Simulation summary

Crystal  Symmetry  Functional  Remark  Result
Zn2RuRe2P3  P3m1, trigonal  r2SCAN+rVV10  -  magnetic moment per formula unit 0.00 μB
BeNi3TmB  P6/mmm, hexagonal  DFT (PBE)  4f moments left out  net magnetic moment 0.00 μB per formula unit
PbFe12O19  P63/mmc  LAK  -  total spin moment 20.00 μB per formula unit
Al3FeO6  Cm, monoclinic  r2SCAN+U  -  total magnetic moment 0.00 μB per formula unit